crystal	symmetry	system	method	remark	result
Mg$_{7}$Si$_{4}$O$_{14}$(OH)$_{2}$	C2, monoclinic	-	LAK	in the model cell's axes, which needn't be the real crystal's	elastic constant C11 272 GPa; elastic constant C12 67.0 GPa; elastic constant C13 90.2 GPa; elastic constant C33 304 GPa; elastic constant C44 95.9 GPa; elastic constant C66 90.8 GPa
Ta$_{6}$Pd$_{7}$	R-3m, rhombohedral	at the lattice parameters of Ta$_{6}$Ni$_{7}$	EAM (force field)	-	elastic constant C11 580.5 GPa; elastic constant C12 395.8 GPa; elastic constant C13 364.5 GPa; elastic constant C33 637.1 GPa; elastic constant C44 -4.65 GPa
WPt$_{2}$	I4/mmm, tetragonal	-	DFT (PBEsol)	doubtful: the cell is unstable against strain in DFT	elastic constant C11 310.9 GPa; elastic constant C12 384.3 GPa; elastic constant C13 211.6 GPa; elastic constant C33 620.3 GPa; elastic constant C44 121.8 GPa
FeGe(OH)$_{6}$	P1, triclinic	-	r2SCAN0	in the model cell's axes, which needn't be the real crystal's	elastic constant C11 170 GPa; elastic constant C12 37.9 GPa; elastic constant C13 41.5 GPa; elastic constant C33 187 GPa; elastic constant C44 41.2 GPa; elastic constant C66 44.5 GPa
Y$_{2}$TaNbPb$_{2}$	P-4m2, tetragonal	-	PET-MAD-S 1.6 (machine-learned potential)	-	elastic constant C11 92.06 GPa; elastic constant C12 99.79 GPa; elastic constant C13 41.10 GPa; elastic constant C33 154.1 GPa; elastic constant C44 38.40 GPa
Sr$_{2}$ZnO$_{3}$	P-3m1, trigonal	-	DFT (PBEsol)	doubtful: the cell is unstable against strain in DFT	elastic constant C11 127.1 GPa; elastic constant C12 133.7 GPa; elastic constant C13 73.54 GPa; elastic constant C33 190.5 GPa; elastic constant C44 44.86 GPa
B4C	Cm	-	vdW-DF2	in the model cell's axes, which needn't be the real crystal's	elastic constant C11 498 GPa; elastic constant C12 79.3 GPa; elastic constant C13 82.8 GPa; elastic constant C33 532 GPa; elastic constant C44 214 GPa; elastic constant C66 186 GPa